vdW-DF-cx predicts that VTa₂P₃ [P-6] has a unit cell volume of 101.2 Å³ and a number of formula units Z of 1.